Computed values

DFT (r2SCAN) gives tetragonal CaNiIrGe₂ (I4̄m2, no. 119) an energy above the convex hull of 28 meV/atom, an E_coh of 4.94 eV atom⁻¹, a N(E_F) of 0.41 per eV per atom, a Sommerfeld constant without mass enhancement of 4.90 mJ/(mol K²), a density of 8.42 g/cm3 and a spin-orbit-corrected formation energy per atom of -0.613 eV atom⁻¹.
DFT (r2SCAN) gives tetragonal VZn₈ (I4/mmm, no. 139) an energy above the convex hull of 52 meV/atom, an E_coh of 1.82 eV atom⁻¹, a N(E_F) of 0.34 per eV per atom, a Sommerfeld constant without mass enhancement of 7.20 mJ/(mol K²) and a density of 7.49 g/cm3.
DFT (r2SCAN) gives orthorhombic MgZn₂In (Amm2, no. 38) an energy above the convex hull of 99 meV/atom, an E_coh of 1.79 eV atom⁻¹, a N(E_F) of 0.27 per eV per atom, a Sommerfeld constant without mass enhancement of 2.56 mJ/(mol K²) and a density of 5.92 g/cm3.
r²SCAN+rVV10 gives monoclinic TiTeS (P2₁/m, no. 11) an energy above the convex hull of 31 meV/atom, an E_coh of 4.67 eV atom⁻¹, a N(E_F) of 0.23 per eV per atom, a Sommerfeld constant without mass enhancement of 1.62 mJ/(mol K²), a density of 4.72 g/cm3 and a spin-orbit-corrected formation energy per atom of -1.173 eV atom⁻¹.
DFT (r2SCAN) predicts that orthorhombic La₂IrCuGe₄ (Amm2, no. 38) has an energy above the convex hull of 1 meV/atom, an E_coh of 5.09 eV atom⁻¹, a N(E_F) of 0.33 per eV per atom, a Sommerfeld constant without mass enhancement of 6.24 mJ/(mol K²), a density of 8.33 g/cm3 and a spin-orbit-corrected formation energy per atom of -0.787 eV atom⁻¹.
r²SCAN+rVV10 predicts that cubic Eu₃SbN (Pm3̄m, no. 221) has an energy above the convex hull of 0.0 meV/atom, an E_coh of 4.24 eV atom⁻¹, a N(E_F) of 0.63 per eV per atom, a Sommerfeld constant without mass enhancement of 7.45 mJ/(mol K²), a density of 7.94 g/cm3 and a spin-orbit-corrected formation energy per atom of -1.298 eV atom⁻¹.
DFT (r2SCAN) predicts that hexagonal Hf₉Mo₄P (P6₃/mmc, no. 194) has an energy above the convex hull of 0.0 meV/atom, an E_coh of 6.26 eV atom⁻¹, a N(E_F) of 0.57 per eV per atom, a Sommerfeld constant without mass enhancement of 18.9 mJ/(mol K²), a density of 12.13 g/cm3 and a spin-orbit-corrected formation energy per atom of -0.328 eV atom⁻¹.
r²SCAN+rVV10 gives monoclinic La₁₂Co₅Ru (C2/m, no. 12) an energy above the convex hull of 125 meV/atom, an E_coh of 4.55 eV atom⁻¹, a N(E_F) of 1.01 per eV per atom, a Sommerfeld constant without mass enhancement of 42.8 mJ/(mol K²) and a density of 6.36 g/cm3.
DFT (r2SCAN) gives monoclinic Cr₂Ru₃Ir₃ (Pm, no. 6) an energy above the convex hull of 17 meV/atom, an E_coh of 6.04 eV atom⁻¹, a N(E_F) of 0.71 per eV per atom, a Sommerfeld constant without mass enhancement of 13.36 mJ/(mol K²), a density of 15.02 g/cm3 and a spin-orbit-corrected formation energy per atom of -0.142 eV atom⁻¹.
DFT (r2SCAN) gives orthorhombic Ca₂LaZn₂ (Cmcm, no. 63) an energy above the convex hull of 68 meV/atom, an E_coh of 2.40 eV atom⁻¹, a N(E_F) of 0.61 per eV per atom, a Sommerfeld constant without mass enhancement of 7.25 mJ/(mol K²) and a density of 4.07 g/cm3.
DFT (r2SCAN) gives hexagonal Ta₆NiGa₂ (P6̄2m, no. 189) an energy above the convex hull of 34 meV/atom, an E_coh of 6.71 eV atom⁻¹, a N(E_F) of 0.50 per eV per atom, a Sommerfeld constant without mass enhancement of 10.62 mJ/(mol K²), a density of 14.35 g/cm3 and a spin-orbit-corrected formation energy per atom of -0.267 eV atom⁻¹.
DFT (r2SCAN) gives Ca3Pt4Al7 (C2/m) an energy above the convex hull of 48 meV/atom, an E_coh of 4.79 eV atom⁻¹, a N(E_F) of 0.36 per eV per atom, a Sommerfeld constant without mass enhancement of 11.8 mJ/(mol K²), a density of 7.00 g/cm3 and a spin-orbit-corrected formation energy per atom of -0.916 eV atom⁻¹.
DFT (r2SCAN) predicts that hexagonal ordered Mg₀.₂₅Zn₀.₇₅ (P6₃/mmc, no. 194) has an energy above the convex hull of 50 meV/atom, an E_coh of 1.61 eV atom⁻¹, a N(E_F) of 0.25 per eV per atom, a Sommerfeld constant without mass enhancement of 0.59 mJ/(mol K²) and a density of 5.68 g/cm3.
DFT (r2SCAN) predicts that tetragonal Ba₂Pd₄SnSb₃ (P4̄m2, no. 115) has an energy above the convex hull of 0.0 meV/atom, an E_coh of 3.99 eV atom⁻¹, a N(E_F) of 0.50 per eV per atom, a Sommerfeld constant without mass enhancement of 11.7 mJ/(mol K²), a density of 8.04 g/cm3 and a spin-orbit-corrected formation energy per atom of -0.845 eV atom⁻¹.
DFT (r2SCAN) predicts that Fe5NiPt2 (Pbam) has an energy above the convex hull of 25 meV/atom, an E_coh of 5.12 eV atom⁻¹, a N(E_F) of 0.76 per eV per atom, a Sommerfeld constant without mass enhancement of 14.24 mJ/(mol K²), a density of 11.75 g/cm3 and a spin-orbit-corrected formation energy per atom of -0.198 eV atom⁻¹.
DFT (r2SCAN) gives tetragonal MgNi₁₅Sn₄ (P4/mmm, no. 123) an energy above the convex hull of 26 meV/atom, an E_coh of 4.33 eV atom⁻¹, a N(E_F) of 0.59 per eV per atom, a Sommerfeld constant without mass enhancement of 28.0 mJ/(mol K²), a density of 9.24 g/cm3 and a spin-orbit-corrected formation energy per atom of -0.106 eV atom⁻¹.
DFT (r2SCAN) predicts that orthorhombic Yb₈Si₁₁ (Imm2, no. 44) has an energy above the convex hull of 5 meV/atom, an E_coh of 4.20 eV atom⁻¹, a N(E_F) of 0.78 per eV per atom, a Sommerfeld constant without mass enhancement of 34.8 mJ/(mol K²), a density of 7.25 g/cm3 and a spin-orbit-corrected formation energy per atom of -0.668 eV atom⁻¹.
DFT (r2SCAN) gives La2In2Ge (Cmcm) an energy above the convex hull of 35 meV/atom, an E_coh of 4.06 eV atom⁻¹, a N(E_F) of 0.45 per eV per atom, a Sommerfeld constant without mass enhancement of 5.35 mJ/(mol K²) and a density of 6.70 g/cm3.
DFT (r2SCAN) predicts that orthorhombic Co₂Pd₄As₃ (Amm2, no. 38) has an energy above the convex hull of 49 meV/atom, an E_coh of 4.09 eV atom⁻¹, a N(E_F) of 0.32 per eV per atom, a Sommerfeld constant without mass enhancement of 6.75 mJ/(mol K²) and a density of 10.06 g/cm3.
DFT (r2SCAN) predicts that tetragonal HfZn₈ (I4/mmm, no. 139) has an energy above the convex hull of 76 meV/atom, an E_coh of 2.09 eV atom⁻¹, a N(E_F) of 0.30 per eV per atom, a Sommerfeld constant without mass enhancement of 6.48 mJ/(mol K²), a density of 8.65 g/cm3 and a spin-orbit-corrected formation energy per atom of -0.075 eV atom⁻¹.
DFT (r2SCAN) gives monoclinic La₈PdSn₂ (C2/m, no. 12) an energy above the convex hull of 44 meV/atom, an E_coh of 4.35 eV atom⁻¹, a N(E_F) of 0.92 per eV per atom, a Sommerfeld constant without mass enhancement of 23.9 mJ/(mol K²), a density of 6.72 g/cm3 and a spin-orbit-corrected formation energy per atom of -0.523 eV atom⁻¹.
DFT (r2SCAN) predicts that orthorhombic Ni₂FeS₄ (Imma, no. 74) has an energy above the convex hull of 33 meV/atom, an E_coh of 4.17 eV atom⁻¹, a N(E_F) of 0.37 per eV per atom, a Sommerfeld constant without mass enhancement of 6.09 mJ/(mol K²) and a density of 4.86 g/cm3. Experiment gives Ni2FeS4 (violarite, spinel type, Fd-3m) a density of 4.725 g/cm³ (298 K, X-ray diffraction).
r²SCAN+rVV10 predicts that trigonal AgV₂S₄ (P3m1, no. 156) has an energy above the convex hull of 36 meV/atom, an E_coh of 4.52 eV atom⁻¹, a N(E_F) of 0.30 per eV per atom, a Sommerfeld constant without mass enhancement of 4.97 mJ/(mol K²) and a density of 4.72 g/cm3.
DFT (r2SCAN) predicts that tetragonal CaGeP (P4/nmm, no. 129) has an energy above the convex hull of 73 meV/atom, an E_coh of 3.90 eV atom⁻¹, a N(E_F) of 0.25 per eV per atom, a Sommerfeld constant without mass enhancement of 1.77 mJ/(mol K²) and a density of 3.49 g/cm3.
DFT (r2SCAN) predicts that tetragonal LaZnAl₆ (P4/mmm, no. 123) has an energy above the convex hull of 76 meV/atom, an E_coh of 3.59 eV atom⁻¹, a N(E_F) of 0.26 per eV per atom, a Sommerfeld constant without mass enhancement of 4.96 mJ/(mol K²) and a density of 3.79 g/cm3.
DFT (r2SCAN) predicts that Sr2Ni2Sn2N (C2/m) has an energy above the convex hull of 8 meV/atom, an E_coh of 4.02 eV atom⁻¹, a N(E_F) of 0.46 per eV per atom, a Sommerfeld constant without mass enhancement of 7.56 mJ/(mol K²), a density of 5.97 g/cm3 and a spin-orbit-corrected formation energy per atom of -0.565 eV atom⁻¹.
DFT (r2SCAN) predicts that cubic Ba₂ZnSn (Fm3̄m, no. 225) has an energy above the convex hull of 98 meV/atom, an E_coh of 2.73 eV atom⁻¹, a N(E_F) of 0.03 per eV per atom, a Sommerfeld constant without mass enhancement of 0.28 mJ/(mol K²), a density of 5.19 g/cm3 and a spin-orbit-corrected formation energy per atom of -0.529 eV atom⁻¹.
DFT (r2SCAN) gives orthorhombic Y₂PdPt₅ (Pbam, no. 55) an energy above the convex hull of 1 meV/atom, an E_coh of 6.13 eV atom⁻¹, a N(E_F) of 0.61 per eV per atom, a Sommerfeld constant without mass enhancement of 11.44 mJ/(mol K²), a density of 15.21 g/cm3 and a spin-orbit-corrected formation energy per atom of -0.992 eV atom⁻¹.
r²SCAN+rVV10 predicts that monoclinic CsK₂Te₆ (C2/m, no. 12) has an energy above the convex hull of 65 meV/atom, an E_coh of 2.64 eV atom⁻¹, a N(E_F) of 0.28 per eV per atom, a Sommerfeld constant without mass enhancement of 6.03 mJ/(mol K²), a density of 4.52 g/cm3 and a spin-orbit-corrected formation energy per atom of -0.679 eV atom⁻¹.
r²SCAN+rVV10 gives orthorhombic BiTiS₃ (Pnma, no. 62) an energy above the convex hull of 36 meV/atom, an E_coh of 4.36 eV atom⁻¹, a N(E_F) of 0.21 per eV per atom, a Sommerfeld constant without mass enhancement of 2.45 mJ/(mol K²), a density of 5.49 g/cm3 and a spin-orbit-corrected formation energy per atom of -0.974 eV atom⁻¹.
DFT (r2SCAN) predicts that tetragonal FeCo₂Pt₉ (P4/mmm, no. 123) has an energy above the convex hull of 2 meV/atom, an E_coh of 5.62 eV atom⁻¹, a N(E_F) of 0.72 per eV per atom, a Sommerfeld constant without mass enhancement of 20.4 mJ/(mol K²), a density of 18.33 g/cm3 and a spin-orbit-corrected formation energy per atom of -0.171 eV atom⁻¹.
DFT (r2SCAN) predicts that SrMg3Cu (P21/m) has an energy above the convex hull of 83 meV/atom, an E_coh of 2.19 eV atom⁻¹, a N(E_F) of 0.51 per eV per atom, a Sommerfeld constant without mass enhancement of 6.00 mJ/(mol K²) and a density of 3.01 g/cm3.